Calculated properties

francisite-type BiCu3O2(SeO3)2Br by r2SCAN+rVV10 => energy above hull 0.0 meV/atom, cohesive energy 3.92 eV/atom, density 5.77 g/cm³, formation energy with spin-orbit coupling -0.913 eV/atom
intermetallic HfFeGa5 (No. 123) by DFT-r2SCAN => shear modulus 57.6 GPa, Young's modulus 147 GPa, Poisson ratio 0.27, density 8.66 g/cm³, hydrostatic bulk modulus 108 GPa, universal anisotropy index 0.20
film of Mo(100) [Im-3m] on Pd4S(001) [P-42_1c] by r2SCAN+rVV10 => work of separation 4.88 J/m², shortest distance across 2.60 Å, contact potential -0.863 eV
Co3NiSi8 (cobalt nickel silicide) (No. 221) by PBEsol+DMFT => largest lasting moment of a d shell in the paramagnet 0.000 μB, largest instantaneous moment of a d shell 1.275 μB, mass enhancement of the quasiparticles 1.076
K4ThO4 (potassium thorium oxide) (No. 12), (010) face, thickness t = 5.6 Å by r2SCAN+D3(BJ) => theoretical band gap 1.02 eV
Cd4 S2 Se1 Te1 (No. 121) by DFT-HSE06 => theoretical least direct gap 1.59 eV
Ba2PdF6(100) [Cmce] with an InGaSb2(001) [P-4m2] [zincblende (100)] overlayer by r2SCAN+rVV10 with HSE06 band edges => valence offset (film less substrate) 3.05 eV, conduction offset (film less substrate) -0.863 eV
LaScSe2 (lanthanum scandium selenide) (No. 166) by DFT-r2SCAN => field gradient Vzz (La) -3.77 ×10²¹ V/m², field gradient's asymmetry (La) 0.00, quadrupole coupling size (La) 18.8 MHz, highest NQR line (La) 4.02 MHz, field gradient Vzz (Sc) -0.13 ×10²¹ V/m², field gradient's asymmetry (Sc) 0.00
BaCa4Rh (C2/c) by DFT-r2SCAN => resistivity times mean free path along worst axis 49.7 ×10⁻¹⁶ Ω m², spin polarisation of current -19 %
AuInSb2 (gold indium antimonide) (No. 99) by r2SCAN+D3(BJ)-ATM => density of states within about 0.2 eV of the Fermi level 0.466 states/eV per atom
KCe2Ag3S6 (potassium cerium silver sulfide) (No. 12) by r2SCAN+rVV10 => volume 23.4 Å³ per atom
NaCd2InSe3S (Cm) by DFT-HSE06 => theoretical band gap 2.02 eV
FeNiP (I-4m2) by DFT-r2SCAN => mean spins with what they induce (Fe) 1.98 μB
Mo5Mn5Si6 (molybdenum manganese silicide) (No. 38) by DFT-r2SCAN => formation energy -0.40 eV per atom
BiScO3–KTaO3 heterointerface on a (001) KTaO3 substrate by a dielectric-dependent hybrid + SOC => hole barrier from the first layer into the second 0.837 eV, theoretical first layer's gap 3.525 eV, theoretical second layer's gap 3.775 eV
Na2PaCl6 (sodium protactinium chloride) (No. 136) by r2SCAN+rVV10 => magnetic moment 0.11 μB per atom